First-principles data

lead mercury zinc selenide PbHg2Zn2Se5 (space group I-4m2, #119) by vdW-DF-cx → conventional cell volume 562.2 Å³, number of atoms in the cell 20, volume per atom 28.11 Å³
CaEu2Zn2Ga intermetallic (space group I4mm, #107) by DFT (PBEsol) → conventional cell volume (Z = 4) 576.9 Å³
thallium indium sulfide TlIn5S6 (space group P2_1/m, #11) by r2SCAN meta-GGA → conventional cell volume 617.0 Å³, number of atoms in the cell 24, volume per atom 25.71 Å³
Al3GaSbAs3 (space group R3m) by r2SCAN meta-GGA → conventional cell volume (hexagonal axes) 585.6 Å³, number of formula units Z 3
Mg2Si2AsP3 (space group C2, #5) by r2SCAN meta-GGA → conventional cell volume 342.2 Å³, number of formula units Z 2
Nb6FeRu intermetallic (space group Pm-3, #200) by BEEF-vdW → conventional cell volume (8 atoms) 134.4 Å³, volume per atom 16.79 Å³
vanadium indium antimonide V6InSb (space group Pm-3, #200) by HSE06 hybrid DFT → conventional cell volume 117.8 Å³, number of atoms in the cell 8
SnO (space group P-43m) by DFT (PBE) → conventional cell volume (8 atoms) 199.9 Å³